First-principles data

Crystal & Symmetry & Theory & Remark & ΔH_mix relative to AlSb (F-43m) and InSb (F-43m) [meV atom⁻¹] \\
\hline
AlIn3Sb4 & P-43m & hybrid DFT (HSE06) & doubtful: it includes the strain energy of another functional's geometry & 5.235 \\